First-principles data

Formula  Symmetry  Method  Result
ScZrCu2  Cmcm  DFT-r2SCAN  intraband plasma frequency 2.68 eV; rms electron group velocity at EF 2.92 ×10⁵ m/s; resistivity–mean free path product (ρλ) 22.2 ×10⁻¹⁶ Ω m²; minimum plasma frequency 1.62 eV; maximum Drude plasma frequency 3.55 eV; resistivity–mean free path product along the best axis 14.4 ×10⁻¹⁶ Ω m²
Co2Ir3  R-3m  DFT-r2SCAN  intraband plasma frequency 6.48 eV; rms electron group velocity at EF 4.63 ×10⁵ m/s; resistivity–mean free path product (ρλ) 6.10 ×10⁻¹⁶ Ω m²; minimum plasma frequency 3.65 eV; maximum Drude plasma frequency 7.51 eV; resistivity–mean free path product along the best axis 4.68 ×10⁻¹⁶ Ω m²
Sc5Rh4Pd  P4/mmm, No. 123  DFT-r2SCAN  intraband plasma frequency 4.27 eV; rms electron group velocity at EF 5.34 ×10⁵ m/s; resistivity–mean free path product (ρλ) 16.2 ×10⁻¹⁶ Ω m²; minimum plasma frequency 3.27 eV; maximum Drude plasma frequency 5.77 eV; resistivity–mean free path product along the best axis 9.56 ×10⁻¹⁶ Ω m²
Ga  Cmcm, No. 63  DFT-r2SCAN  intraband plasma frequency 10.65 eV; rms electron group velocity at EF 16.0 ×10⁵ m/s; resistivity–mean free path product (ρλ) 7.25 ×10⁻¹⁶ Ω m²; minimum plasma frequency 9.63 eV; maximum Drude plasma frequency 12.12 eV; resistivity–mean free path product along the best axis 5.66 ×10⁻¹⁶ Ω m²
NbCoB  Pnma  DFT-r2SCAN  intraband plasma frequency 3.35 eV; rms electron group velocity at EF 2.64 ×10⁵ m/s; resistivity–mean free path product (ρλ) 12.5 ×10⁻¹⁶ Ω m²; minimum plasma frequency 3.07 eV; maximum Drude plasma frequency 3.68 eV; resistivity–mean free path product along the best axis 10.9 ×10⁻¹⁶ Ω m²
Ca7Sn3N2  Cmmm  DFT-r2SCAN  intraband plasma frequency 1.41 eV; rms electron group velocity at EF 4.94 ×10⁵ m/s; resistivity–mean free path product (ρλ) 130 ×10⁻¹⁶ Ω m²; minimum plasma frequency 0.53 eV; maximum Drude plasma frequency 1.90 eV; resistivity–mean free path product along the best axis 73.5 ×10⁻¹⁶ Ω m²
Mo2Ir3Zn  P4/mmm, No. 123  DFT-r2SCAN  intraband plasma frequency 6.42 eV; rms electron group velocity at EF 6.79 ×10⁵ m/s; resistivity–mean free path product (ρλ) 8.64 ×10⁻¹⁶ Ω m²; minimum plasma frequency 5.24 eV; maximum Drude plasma frequency 6.93 eV; resistivity–mean free path product along the best axis 7.37 ×10⁻¹⁶ Ω m²
BaAuBi3  Pmn2_1, No. 31  r2SCAN+rVV10  intraband plasma frequency 2.89 eV; rms electron group velocity at EF 5.02 ×10⁵ m/s; resistivity–mean free path product (ρλ) 33.1 ×10⁻¹⁶ Ω m²; minimum plasma frequency 2.76 eV; maximum Drude plasma frequency 3.04 eV; resistivity–mean free path product along the best axis 30.8 ×10⁻¹⁶ Ω m²
BaCuBi  P-6m2, No. 187  r2SCAN+rVV10  intraband plasma frequency 0.65 eV; rms electron group velocity at EF 2.49 ×10⁵ m/s; resistivity–mean free path product (ρλ) 409 ×10⁻¹⁶ Ω m²; minimum plasma frequency 0.38 eV; maximum Drude plasma frequency 0.75 eV; resistivity–mean free path product along the best axis 353 ×10⁻¹⁶ Ω m²
Ag2TeO4  Pbam  DFT-r2SCAN  intraband plasma frequency 0.47 eV; rms electron group velocity at EF 1.96 ×10⁵ m/s; resistivity–mean free path product (ρλ) 653 ×10⁻¹⁶ Ω m²; minimum plasma frequency 0.42 eV; maximum Drude plasma frequency 0.51 eV; resistivity–mean free path product along the best axis 536 ×10⁻¹⁶ Ω m²
ordered Hf0.5Ti0.5Zn2  F-43m, No. 216  DFT-r2SCAN  intraband plasma frequency 3.79 eV; rms electron group velocity at EF 4.78 ×10⁵ m/s; resistivity–mean free path product (ρλ) 17.4 ×10⁻¹⁶ Ω m²; transport spin polarization Pt -4 %
SrPt4Sn  F-43m  DFT-r2SCAN  intraband plasma frequency 3.54 eV; rms electron group velocity at EF 4.06 ×10⁵ m/s; resistivity–mean free path product (ρλ) 16.4 ×10⁻¹⁶ Ω m²
Y2MgZn6  P-3m1, No. 164  DFT-r2SCAN  intraband plasma frequency 5.09 eV; rms electron group velocity at EF 5.35 ×10⁵ m/s; resistivity–mean free path product (ρλ) 11.0 ×10⁻¹⁶ Ω m²; minimum plasma frequency 4.96 eV; maximum Drude plasma frequency 5.16 eV; resistivity–mean free path product along the best axis 10.9 ×10⁻¹⁶ Ω m²
Mg2Pd3In  P-3m1, No. 164  DFT-r2SCAN  intraband plasma frequency 6.72 eV; rms electron group velocity at EF 8.94 ×10⁵ m/s; resistivity–mean free path product (ρλ) 10.3 ×10⁻¹⁶ Ω m²; minimum plasma frequency 6.30 eV; maximum Drude plasma frequency 6.93 eV; resistivity–mean free path product along the best axis 9.74 ×10⁻¹⁶ Ω m²
SrWNiP2  I-4m2  DFT-r2SCAN  intraband plasma frequency 2.66 eV; rms electron group velocity at EF 3.44 ×10⁵ m/s; resistivity–mean free path product (ρλ) 24.6 ×10⁻¹⁶ Ω m²; minimum plasma frequency 2.44 eV; maximum Drude plasma frequency 2.76 eV; resistivity–mean free path product along the best axis 24.4 ×10⁻¹⁶ Ω m²
CaMg2In4  I4/mmm, No. 139  DFT-r2SCAN  intraband plasma frequency 6.18 eV; rms electron group velocity at EF 9.27 ×10⁵ m/s; resistivity–mean free path product (ρλ) 12.7 ×10⁻¹⁶ Ω m²; minimum plasma frequency 6.10 eV; maximum Drude plasma frequency 6.34 eV; resistivity–mean free path product along the best axis 12.1 ×10⁻¹⁶ Ω m²
VMnRu  P3m1, No. 156  DFT-r2SCAN  intraband plasma frequency 2.47 eV; rms electron group velocity at EF 2.38 ×10⁵ m/s; resistivity–mean free path product (ρλ) 23.0 ×10⁻¹⁶ Ω m²; minimum plasma frequency 2.40 eV; maximum Drude plasma frequency 2.60 eV; resistivity–mean free path product along the best axis 20.0 ×10⁻¹⁶ Ω m²
CrRuIr6  P4/mmm, No. 123  DFT-r2SCAN  intraband plasma frequency 6.44 eV; rms electron group velocity at EF 5.36 ×10⁵ m/s; resistivity–mean free path product (ρλ) 6.97 ×10⁻¹⁶ Ω m²; minimum plasma frequency 6.03 eV; maximum Drude plasma frequency 6.63 eV; resistivity–mean free path product along the best axis 6.71 ×10⁻¹⁶ Ω m²
BaSc2Bi2S  P4/mmm, No. 123  r2SCAN+rVV10  intraband plasma frequency 2.83 eV; rms electron group velocity at EF 4.74 ×10⁵ m/s; resistivity–mean free path product (ρλ) 30.3 ×10⁻¹⁶ Ω m²; minimum plasma frequency 2.31 eV; maximum Drude plasma frequency 3.67 eV; resistivity–mean free path product along the best axis 20.6 ×10⁻¹⁶ Ω m²
Sr5Ca2Zn  Pbam  DFT-r2SCAN  intraband plasma frequency 2.00 eV; rms electron group velocity at EF 3.03 ×10⁵ m/s; resistivity–mean free path product (ρλ) 41.2 ×10⁻¹⁶ Ω m²; minimum plasma frequency 1.50 eV; maximum Drude plasma frequency 2.64 eV; resistivity–mean free path product along the best axis 25.8 ×10⁻¹⁶ Ω m²
Hf4MnN2  Cmcm, No. 63  DFT-r2SCAN  intraband plasma frequency 2.55 eV; rms electron group velocity at EF 3.08 ×10⁵ m/s; resistivity–mean free path product (ρλ) 25.5 ×10⁻¹⁶ Ω m²; minimum plasma frequency 1.32 eV; maximum Drude plasma frequency 3.86 eV; resistivity–mean free path product along the best axis 11.7 ×10⁻¹⁶ Ω m²
YNi4ZnAl2  R-3m, No. 166  DFT-r2SCAN  intraband plasma frequency 4.70 eV; rms electron group velocity at EF 4.80 ×10⁵ m/s; resistivity–mean free path product (ρλ) 11.6 ×10⁻¹⁶ Ω m²; minimum plasma frequency 3.69 eV; maximum Drude plasma frequency 5.13 eV; resistivity–mean free path product along the best axis 9.47 ×10⁻¹⁶ Ω m²
V6PtGa  Amm2, No. 38  DFT-r2SCAN  intraband plasma frequency 2.49 eV; rms electron group velocity at EF 1.95 ×10⁵ m/s; resistivity–mean free path product (ρλ) 17.3 ×10⁻¹⁶ Ω m²; minimum plasma frequency 2.41 eV; maximum Drude plasma frequency 2.60 eV; resistivity–mean free path product along the best axis 16.7 ×10⁻¹⁶ Ω m²
Ta2MnCo  Fm-3m, No. 225  DFT-r2SCAN  intraband plasma frequency 3.94 eV; rms electron group velocity at EF 5.23 ×10⁵ m/s; resistivity–mean free path product (ρλ) 17.7 ×10⁻¹⁶ Ω m²; transport spin polarization Pt -4 %
BaRuZn3  Pm-3m  DFT-r2SCAN  intraband plasma frequency 3.62 eV; rms electron group velocity at EF 5.65 ×10⁵ m/s; resistivity–mean free path product (ρλ) 24.4 ×10⁻¹⁶ Ω m²
Y2CoPt3Ge4  P-4m2, No. 115  DFT-r2SCAN  intraband plasma frequency 3.24 eV; rms electron group velocity at EF 4.06 ×10⁵ m/s; resistivity–mean free path product (ρλ) 20.6 ×10⁻¹⁶ Ω m²; minimum plasma frequency 3.13 eV; maximum Drude plasma frequency 3.30 eV; resistivity–mean free path product along the best axis 19.9 ×10⁻¹⁶ Ω m²
Eu2SnBr6  R-3m, No. 166  r2SCAN+rVV10  intraband plasma frequency 0.37 eV; rms electron group velocity at EF 1.29 ×10⁵ m/s; resistivity–mean free path product (ρλ) 745 ×10⁻¹⁶ Ω m²; minimum plasma frequency 0.04 eV; maximum Drude plasma frequency 0.45 eV; resistivity–mean free path product along the best axis 500 ×10⁻¹⁶ Ω m²
BiPd2F8  C2/m, No. 12  r2SCAN+rVV10  intraband plasma frequency 1.80 eV; rms electron group velocity at EF 4.15 ×10⁵ m/s; resistivity–mean free path product (ρλ) 62.7 ×10⁻¹⁶ Ω m²; minimum plasma frequency 0.09 eV; maximum Drude plasma frequency 3.11 eV; resistivity–mean free path product along the best axis 21.0 ×10⁻¹⁶ Ω m²
Mg2Ag3Al  Cmcm, No. 63  DFT-r2SCAN  intraband plasma frequency 7.05 eV; rms electron group velocity at EF 11.3 ×10⁵ m/s; resistivity–mean free path product (ρλ) 11.6 ×10⁻¹⁶ Ω m²; minimum plasma frequency 6.68 eV; maximum Drude plasma frequency 7.72 eV; resistivity–mean free path product along the best axis 10.5 ×10⁻¹⁶ Ω m²
Ta4W3  I4/mmm, No. 139  DFT-r2SCAN  intraband plasma frequency 6.75 eV; rms electron group velocity at EF 6.04 ×10⁵ m/s; resistivity–mean free path product (ρλ) 7.08 ×10⁻¹⁶ Ω m²; minimum plasma frequency 5.72 eV; maximum Drude plasma frequency 7.21 eV; resistivity–mean free path product along the best axis 6.11 ×10⁻¹⁶ Ω m²
LaZrS3  Pnma, No. 62  DFT-r2SCAN  intraband plasma frequency 1.44 eV; rms electron group velocity at EF 2.48 ×10⁵ m/s; resistivity–mean free path product (ρλ) 68.3 ×10⁻¹⁶ Ω m²; minimum plasma frequency 0.35 eV; maximum Drude plasma frequency 2.09 eV; resistivity–mean free path product along the best axis 32.3 ×10⁻¹⁶ Ω m²
Gd2RuB6  Pbam, No. 55  DFT-r2SCAN  intraband plasma frequency 1.51 eV; rms electron group velocity at EF 3.78 ×10⁵ m/s; resistivity–mean free path product (ρλ) 88.2 ×10⁻¹⁶ Ω m²; minimum plasma frequency 1.15 eV; maximum Drude plasma frequency 1.74 eV; resistivity–mean free path product along the best axis 70.1 ×10⁻¹⁶ Ω m²